La8Pt2Se2TeS3 (C2/m) was studied in PET-MAD-S 1.6 (machine-learned potential), where its volume of the conventional unit cell equals 894.4 Å³ and its number of formula units Z equals 2.

MgCu2-type SrAl2 (Fd-3m) was studied in r2SCAN meta-GGA, where its unit cell volume (24 atoms) equals 563.8 Å³.

Cd4STe3 (Amm2) was studied in PET-OMAD-S (machine-learned potential), where its unit cell volume equals 506.9 Å³ and its number of formula units Z equals 2.

Within WC, Ag8Cu (C2/m) is found to have a cell volume (Z = 2) of 295.0 Å³.

Within PET-MAD-S 1.6 (machine-learned potential), wurtzite InP is found to have a conventional cell volume of 102.9 Å³, a number of atoms in the cell of 4 and a volume per atom of 25.72 Å³.

HfWO4 (Cmmm) was studied in r2SCAN meta-GGA, where its volume of the unit cell equals 143.0 Å³ and its number of atoms in the cell equals 12.

Within DFT (PBEsol), GaAlAsP (Cm) is found to have a unit cell volume of 515.6 Å³ and a number of formula units Z of 6.

Within MACE-MPA-0 (machine-learned potential), Zn6S4TeSe (R3) is found to have a unit-cell volume (hexagonal axes) of 801.2 Å³ and a number of formula units Z of 3.